Calculated properties

Q: What does r²SCAN give for CuVF5 [No. 15]?
A: The unit cell volume is 346.1 Å³ and the number of atoms in the cell is 28.

Q: What does HSE give for GaAl2P3 [No. 156]?
A: The unit cell volume (6 atoms) is 122.9 Å³.

Task: estimate the PBE+U result for ErGdFe4 [No. 164].
Answer: unit cell volume 194.0 Å³ and number of formula units Z 2

Q: What does GGA-PBEsol give for Mg2EuAs2 [No. 164]?
A: The unit cell volume is 117.0 Å³, the number of formula units Z is 1 and the volume per atom is 23.39 Å³.